Calculated properties

Task: estimate the r2SCAN meta-GGA result for BaSr5Ag6 in Cmmm.
Answer: plasma frequency 4.48 eV, rms Fermi velocity 5.47 ×10⁵ m/s, resistivity times mean free path 14.2 ×10⁻¹⁶ Ω m², lowest plasma frequency 4.40 eV, highest plasma frequency 4.59 eV and resistivity times mean free path along best axis 13.9 ×10⁻¹⁶ Ω m²

Task: estimate the r2SCAN meta-GGA result for Zr5Ge3Si in P63/mcm.
Answer: plasma frequency 3.11 eV, rms Fermi velocity 4.00 ×10⁵ m/s, resistivity times mean free path 21.6 ×10⁻¹⁶ Ω m², lowest plasma frequency 2.32 eV, highest plasma frequency 4.28 eV and resistivity times mean free path along best axis 12.7 ×10⁻¹⁶ Ω m²

Task: estimate the r2SCAN meta-GGA result for orthorhombic LaAu₂Al in Pnma, #62.
Answer: plasma frequency 2.66 eV, rms Fermi velocity 3.09 ×10⁵ m/s, resistivity times mean free path 23.8 ×10⁻¹⁶ Ω m², lowest plasma frequency 2.57 eV, highest plasma frequency 2.70 eV and resistivity times mean free path along best axis 21.8 ×10⁻¹⁶ Ω m²

Q: What does r2SCAN meta-GGA give for tetragonal Ca₂ScNi₇P₃ in I4̄m2, #119?
A: The plasma frequency is 2.66 eV, the rms Fermi velocity is 2.74 ×10⁵ m/s, the resistivity times mean free path is 20.4 ×10⁻¹⁶ Ω m², the lowest plasma frequency is 1.10 eV, the highest plasma frequency is 3.17 eV and the resistivity times mean free path along best axis is 14.6 ×10⁻¹⁶ Ω m².

Task: estimate the r2SCAN meta-GGA result for hexagonal MgAg₂In in P6₃/mmc, #194.
Answer: plasma frequency 6.73 eV, rms Fermi velocity 12.6 ×10⁵ m/s, resistivity times mean free path 14.0 ×10⁻¹⁶ Ω m², lowest plasma frequency 6.58 eV, highest plasma frequency 7.03 eV and resistivity times mean free path along best axis 12.8 ×10⁻¹⁶ Ω m²

Q: What does r2SCAN meta-GGA give for orthorhombic RhPt₂Zn in Cmmm, #65?
A: The plasma frequency is 7.10 eV, the rms Fermi velocity is 6.33 ×10⁵ m/s, the resistivity times mean free path is 6.45 ×10⁻¹⁶ Ω m², the lowest plasma frequency is 6.27 eV, the highest plasma frequency is 8.17 eV and the resistivity times mean free path along best axis is 4.97 ×10⁻¹⁶ Ω m².

Q: What does r2SCAN meta-GGA give for tetragonal CaLa₂Sc in P4/mmm, #123?
A: The plasma frequency is 2.85 eV, the rms Fermi velocity is 3.09 ×10⁵ m/s, the resistivity times mean free path is 20.4 ×10⁻¹⁶ Ω m², the lowest plasma frequency is 2.81 eV, the highest plasma frequency is 2.93 eV and the resistivity times mean free path along best axis is 19.7 ×10⁻¹⁶ Ω m².

Q: What does r2SCAN meta-GGA give for monoclinic Zr₂ZnSi₂ in C2/m, #12?
A: The plasma frequency is 2.05 eV, the rms Fermi velocity is 3.27 ×10⁵ m/s, the resistivity times mean free path is 44.7 ×10⁻¹⁶ Ω m², the lowest plasma frequency is 1.82 eV, the highest plasma frequency is 2.18 eV and the resistivity times mean free path along best axis is 41.5 ×10⁻¹⁶ Ω m².

Task: estimate the r2SCAN meta-GGA result for Ti6GaSb in Amm2.
Answer: plasma frequency 1.77 eV, rms Fermi velocity 1.73 ×10⁵ m/s, resistivity times mean free path 28.9 ×10⁻¹⁶ Ω m², lowest plasma frequency 1.67 eV, highest plasma frequency 1.86 eV and resistivity times mean free path along best axis 26.8 ×10⁻¹⁶ Ω m²

Task: estimate the r2SCAN meta-GGA result for orthorhombic NiRh₅ in Pmmm, #47.
Answer: plasma frequency 5.24 eV, rms Fermi velocity 3.40 ×10⁵ m/s, resistivity times mean free path 6.71 ×10⁻¹⁶ Ω m², lowest plasma frequency 3.88 eV, highest plasma frequency 6.75 eV and resistivity times mean free path along best axis 4.51 ×10⁻¹⁶ Ω m²

Task: estimate the r2SCAN meta-GGA result for LiMg2Ga in Fm-3m.
Answer: plasma frequency 3.84 eV, rms Fermi velocity 6.76 ×10⁵ m/s and resistivity times mean free path 23.8 ×10⁻¹⁶ Ω m²

Task: estimate the r2SCAN meta-GGA result for orthorhombic Zr₃Co₆Si₅ in Pmmn, #59.
Answer: plasma frequency 1.55 eV, rms Fermi velocity 2.01 ×10⁵ m/s, resistivity times mean free path 46.0 ×10⁻¹⁶ Ω m², lowest plasma frequency 0.75 eV, highest plasma frequency 2.19 eV and resistivity times mean free path along best axis 27.0 ×10⁻¹⁶ Ω m²